Calculated properties

* cubic ReTeS (F-43m, No. 216): r2SCAN with spin–orbit coupling VB split-off energy 0.46 eV, valence-band spin splitting 3 meV, energy separation of the spin-split conduction bands 0.00 meV, spin-splitting parameter α of the conduction band 0.17 eV Å
* orthorhombic YTa2CrC4 (Cmcm, No. 63): DFT-r2SCAN zz component of the Y electric-field-gradient tensor in its principal axis system 8.34 ×10²¹ V/m², electric field gradient asymmetry η at the yttrium nucleus 0.45, zz component of the Ta electric-field-gradient tensor in its principal axis system 2.85 ×10²¹ V/m², electric field gradient asymmetry η at the tantalum nucleus 0.36, magnitude of e²qQ/h at the Ta site 219 MHz, highest zero-field quadrupole resonance frequency of the Ta nuclei 46.2 MHz
* monolayer WSi2N4 on Pt(100): r2SCAN+rVV10 energy per unit area to separate the interface into unrelaxed slabs 0.576 J/m², height of the monolayer above the substrate surface 2.98 Å, contact work function 5.79 eV, vacuum level (VL) shift due to the added sheet -1.06 eV
* (011)-oriented orthorhombic Ba6Ge5N2 surface (Pmmn, No. 59), Ge termination above N: DFT-r2SCAN work function φ 2.61 eV
* Rb3Cu2NiCl9 (P-3m1): r2SCAN+U cell volume per atom 23.0 Å³ per atom
* monoclinic Mg5Zr (C2/m, No. 12): DFT-r2SCAN cell volume per atom 22.4 Å³ per atom
* rhombohedral InGa5AlSb7 (R3m, No. 160): DFT-r2SCAN lowest ω_opt(Γ) (< 0 if imaginary) 25.33 cm⁻¹
* monoclinic LiSO3F (C2/m, No. 12), hole carriers: HSE06 with spin–orbit coupling (remark: The holes are so heavy that they may hop rather than move in bands, which the calculation assumes) (PF/τ)_max (300 K) 5.3 ×10¹⁰ W/(m K² s), (PF/τ)_max (600 K) 5.6 ×10¹⁰ W/(m K² s), (PF/τ)_max (900 K) 4.8 ×10¹⁰ W/(m K² s)
* Ca2CrRe2O12 (P21), (100) surface, no spin: DFT-r2SCAN (remark: perhaps lowered by a distortion) surface energy 0.30 J/m²
* triclinic Li3WO4 (P-1, No. 2): r2SCAN+U electron effective mass along c 1.8 m0, electron effective mass m_e* at 2° to [1−10] 2.6 m0, effective mass of electrons in the [110] direction 22 m0
* orthorhombic TaSe5 (Cmcm, No. 63): r2SCAN+rVV10 density of electronic states at ε_F 0.24 per eV per atom
* Al2O3-ZrO2-SiO2 glass (molar ratio 56.2:26.6:17.2): DFT-r2SCAN (remark: a learned potential made the glass) static dielectric constant ε_0 9.904
* ScPSe4 (P-1): r2SCAN+rVV10 in-plane electron mass 0.62 m0, DOS effective mass m_d* of the conduction band 1.5 m0, CB effective density of states at 300 K 4.7e+19 cm^-3, energy separation to the next conduction band 0.69 eV, m_h* 1.4 m0, in-plane hole effective mass 1.2 m0
* rhombohedral Mn(SO4)2 (R3, No. 146): r2SCAN+U conduction-band effective mass 2.80 m0
* trigonal CaSiTeO6 (P312, No. 149), at 600 K: DFT-r2SCAN third-order anharmonic force in classically sampled thermal configurations as a percent of the harmonic force 16, percentage of the inverse lifetime of heat-carrying phonons due to four-phonon collisions 6, off-diagonal contribution to lattice thermal conductivity in percent 6
* orthorhombic LaGaO3 (Imma, No. 74), hole carriers: HSE06 with spin–orbit coupling (PF/τ)_max (300 K) 54 ×10¹⁰ W/(m K² s), (PF/τ)_max (600 K) 82 ×10¹⁰ W/(m K² s), (PF/τ)_max (900 K) 91 ×10¹⁰ W/(m K² s)
* Ruddlesden-Popper Ba2ZrS4: DFT-HSE06 clamped-ion dielectric permittivity ε(∞) 6.02, index of refraction 2.45, double refraction 0.102, below-bandgap Fresnel reflectance 0.177, clamped-ion polarisability 29.0 Å³ per formula unit
* monoclinic Pb3O(OH)2I2 (C2/m, No. 12): r2SCAN shifted to the HSE06 gap refractive index in the long-wavelength limit 2.19, clamped-ion dielectric permittivity ε(∞) 4.80, refractive index at a wavelength of 589 nm 2.31, birefringence Δn at long wavelengths 0.242, birefringence Δn at 589 nm 0.312, Abbe number (ν_d) 13
* rhombohedral Sr14Sn3As12 (R3, No. 146): r2SCAN+rVV10 and r2SCAN largest longitudinal component of the piezoelectric stress tensor in any direction 0.52 C m⁻², longitudinal d_max 10.2 pC/N, largest shear component of the piezoelectric strain tensor 10.7 pC/N, hydrostatic charge coefficient d_h (absolute value) 5.5 pC/N, effective g_33 along the optimum direction 54.2 mV m/N, max. thickness-mode k² 2.3 %
* Co8FeAg (P2/c), 2 + 2 superlattice: EAM (force field) B_0 157 GPa
* tetragonal CuAuAl4 (P4/mmm, No. 123): DFT-r2SCAN interband imaginary permittivity ε″ at 0.5 eV 60, interband imaginary permittivity ε″ at 0.75 eV 44, interband imaginary permittivity ε″ at 1 eV 18, interband imaginary permittivity ε″ at 1.25 eV 7.6, interband imaginary permittivity ε″ at 1.5 eV 4.5, interband imaginary permittivity ε″ at 2 eV 4.5
* wurtzite-derived Zn3WN4: DFT-r2SCAN (remark: signs depend on the cell's orientation) NLO coefficient d33 -18.0 pm/V, NLO coefficient d32 11.4 pm/V, NLO coefficient d31 11.3 pm/V
* monoclinic Ca5MnS6 (C2/m, No. 12), at 300 K: DFT-r2SCAN third-order anharmonic force in classically sampled thermal configurations as a percent of the harmonic force 17, percentage of the inverse lifetime of heat-carrying phonons due to four-phonon collisions 20
* (100)-oriented orthorhombic K2PdS2 surface (Pbam, No. 55), 13.6 Å film: DFT-PBEsol surface energy 0.53 J/m²
* tetragonal MnFe4Co5 (P4/m, No. 83): DFT-r2SCAN ΔE_f -0.24 eV per atom
* tetragonal Pt4Cu3Zn (I4/mmm, No. 139): DFT-r2SCAN (remark: metallic, and in good metals electrons carry most of the heat) Pugh's ductility index (B/G) 3.06, longitudinal wave speed c_L 4.37 km s⁻¹, transverse sound velocity 2.09 km s⁻¹, average sound velocity 2.35 km s⁻¹, T_Debye 292 K, κ_ph,min 0.83 W/m-K
* LaNi2Ga2 (Fddd): DFT-r2SCAN plasma energy 3.36 eV, Fermi velocity v_F (rms) 3.33 ×10⁵ m/s, product of electrical resistivity ρ and carrier mean free path λ 15.6 ×10⁻¹⁶ Ω m², minimum unscreened plasma frequency 2.85 eV, maximum plasma energy ħω_p 3.99 eV, product of resistivity and electron mean free path along the most favourable axis 12.0 ×10⁻¹⁶ Ω m²
* orthorhombic PdInSb (Fmmm, No. 69): PBEsol+DMFT long-time d-shell moment in the paramagnet (maximum over sites) 0.014 μ_B, max. instantaneous d moment 0.695 μ_B, mass enhancement m*/m 1.007
* monoclinic ScO2 (C2/m, No. 12): DFT-PBEsol lowest ω_opt(Γ) (< 0 if imaginary) 194.0 cm⁻¹
* (010)-oriented orthorhombic CaYRhGa surface (Amm2, No. 38), 8.1 Å film: DFT-HSE06 work function φ 3.00 eV
* orthorhombic Ag3NbTe2Se2 (Cmm2, No. 35): r2SCAN+rVV10 shear modulus μ 11.1 GPa, modulus of elasticity in tension 29.1 GPa, Poisson's ratio ν 0.30, calculated density 5.71 g/cm^3, K 24.6 GPa, Ranganathan–Ostoja-Starzewski anisotropy index 1.0
* CsSrInCl6 (P312): HSE06+BSE binding energy E_bind of the lowest momentum-direct exciton 2.104 eV, first bright exciton energy E_X 3.592 eV, index of refraction at 589 nm (excitons included) 1.719